Calculated properties

## Fe2GaGe (Fm-3m)
MACE-MPA-0 (machine-learned potential) results
Poisson's ratio (Hill average): 0.316
longitudinal speed of sound in a polycrystal: 4.994 km/s
transverse speed of sound in a polycrystal: 2.590 km/s
elastic Debye temperature: 376.4 K

## MoPd12 (Im-3)
r2SCAN meta-GGA results
Poisson's ratio (Hill average): 0.365
longitudinal speed of sound in a polycrystal: 4.625 km/s
transverse speed of sound in a polycrystal: 2.135 km/s
elastic Debye temperature: 287.4 K